GeV2S4 [P-3m1, no. 164] / r²SCAN / shear modulus 39 GPa / Young's modulus 99 GPa
Ba7In13 [P-3m1, no. 164] / r²SCAN / shear modulus 22.3 GPa / Young's modulus 55.2 GPa / Poisson ratio 0.24 / density 6.30 g/cm³ / hydrostatic bulk modulus 35.2 GPa / universal anisotropy index 0.10
Sr2NiPt4Si3 [P-4m2, no. 115] / r²SCAN / shear modulus 35.9 GPa / Young's modulus 98.6 GPa / Poisson ratio 0.37 / density 10 g/cm³ / hydrostatic bulk modulus 129 GPa / universal anisotropy index 1.3
HfNi6Sn [P4/mmm] / r²SCAN / shear modulus 94.1 GPa / Young's modulus 243 GPa / Poisson ratio 0.29 / density 10.7 g/cm³ / hydrostatic bulk modulus 192 GPa / universal anisotropy index 0.39